Calculated properties

Formula; Space group; Theory; Remark; Result
NbCoGe; P4/nmm; r2SCAN; -; "cell volume 84.66 Å³; number of atoms in the cell 6"
hexagonal Mo3TlTe3; P63/m; r2SCAN+rVV10; -; "cell volume 361.3 Å³; number of atoms in the cell 14; volume per atom 25.81 Å³"
trigonal Al2YScO6; P-3m1; r2SCAN; -; "cell volume 110.3 Å³; number of atoms in the cell 10"
monoclinic BiRuSe; P21/c; r2SCAN; -; cell volume (12 atoms) 254.5 Å³
triclinic In2AsO5; P-1; LDA; -; "cell volume 206.1 Å³; number of formula units Z 2"
Ga2PSb; R3m; PBEsol; -; cell volume (hexagonal axes, 24 atoms) 580.8 Å³
fergusonite NbDyO4; -; PET-OMat-S (machine-learned potential); -; "cell volume 304.9 Å³; number of atoms in the cell 24"
orthorhombic InCo2Zr; Immm; HSE06; doubtful; cell volume (Z = 2) 133.1 Å³